Q: What does r2SCAN+rVV10 give for C6H6AgN3O4 (P21/c)?
A: The E$_{exf}$ (unrelaxed layer) is 38.5 meV/Å^2, the interlayer d-spacing of the bulk is 7.84 angstrom and the closest atomic contact between neighboring layers is 2.11 angstrom.